DFT results

Q: What does r²SCAN give for Al3UC3 (#194) (remark: metallic, and in good metals electrons carry most of the heat)?
A: The bulk over shear modulus is 1.29, the longitudinal sound speed is 7.17 km/s, the transverse sound speed is 4.42 km/s, the mean sound speed is 4.88 km/s, the Debye temperature is 626 K and the minimum lattice thermal conductivity is 1.7 W/(m K).

Task: estimate the r²SCAN result for BaCuPu2N4 (Cmcm).
Answer: mean Bader basin volume (Ba) 23.3 Å³, mean Bader basin volume (Cu) 10.7 Å³, mean Bader basin volume (Pu) 16.7 Å³ and mean Bader basin volume (N) 13.6 Å³

Q: What does DD-RSH-CAM give for Sr_i in MgSrF4 (#36) (remark: further charges may be stable)?
A: The transition level above valence band (+1/0) is 11.75 eV and the transition level below conduction band (+1/0) is 1.62 eV.

Task: estimate the HISS result for Co_Hf in tetragonal HfO2 (12.5% Co).
Answer: computed gap between filled and empty levels 3.285 eV, net spin moment of the cell 5 μB and largest spin moment on one atom 3.365 μB

Task: estimate the r²SCAN+rVV10 result for B1 BaTe.
Answer: mean on site force constant (Ba) 59 N/m and mean on site force constant (Te) 55 N/m

Task: estimate the HSE06 result for P on Si's site next to a vacancy of Si in zinc-blende SiGe (F-43m) (an ordered alloy) (remark: P_Si–v_Si(+1) can rearrange into a lower defect; P_Si–v_Si can rearrange into a lower defect; another spin is within 0.1 eV).
Answer: net spin moment (charge +1) 0 μB

Task: estimate the r²SCAN result for HfKFrO3 (#63).
Answer: energy of formation -2.7 eV/atom

Task: estimate the r²SCAN result for La2Ti2SiO9 (P21/c).
Answer: shear modulus 60 GPa and Young's modulus 156 GPa

Q: What does r²SCAN give for Sr2Ni4GeSi (P-3m1)?
A: The states at the Fermi level is 0.54 per eV per atom.

Task: estimate the r²SCAN+rVV10 result for Y8Sb4AsSe3 (#166).
Answer: plasma frequency 4.10 eV, rms Fermi velocity 7.41 ×10⁵ m/s and resistivity times mean free path 22.2 ×10⁻¹⁶ Ω m²

Q: What does vdW-DF give for Cd_Cu in BiCuSr (#194) (1 in 8)?
A: The computed gap between filled and empty levels is 0.000 eV.

Task: estimate the r²SCAN result for Zr9S2 (I41/amd).
Answer: elastic constant (C11) 171 GPa, elastic constant (C12) 74.4 GPa, elastic constant (C13) 82.1 GPa, elastic constant (C33) 185 GPa, elastic constant (C44) 60.7 GPa and elastic constant (C66) 54.8 GPa

Task: estimate the r²SCAN result for Ga5Zn3La2 (#115).
Answer: elastic constant (C11) 121 GPa, elastic constant (C12) 43.5 GPa, elastic constant (C13) 61.4 GPa, elastic constant (C33) 121 GPa, elastic constant (C44) 51.5 GPa and elastic constant (C66) 46.1 GPa

Task: estimate the r²SCAN result for Fe2Sr2Ge2N (#12).
Answer: volume 20 Å³/atom

Q: What does r²SCAN give for Ga8AuMg2 (#123)?
A: The width of hyperbolic range is 0.00 eV and the mean interband ε2 from 800 to 2500 nm is 84.

Q: What does r²SCAN+rVV10 give for ordered SrTe0.25S0.75 (#166)?
A: The vibrational free energy (50 K) is 26 meV/atom, the vibrational free energy (100 K) is 22 meV/atom, the vibrational free energy (200 K) is 0.0 meV/atom, the vibrational free energy (298 K) is -32 meV/atom, the vibrational free energy (600 K) is -176 meV/atom and the vibrational free energy (1000 K) is -426 meV/atom.